Q: What does r2SCAN+rVV10 give for tetragonal Cu₂Ca₃O₄Br₂ in I4/mmm (300 K)?
A: The median vg of heat-carrying phonons along the κ_max direction is 2.3 km s⁻¹ and the median phonon lifetime (heat-carrying modes, κ_max direction) is 3.0 ps.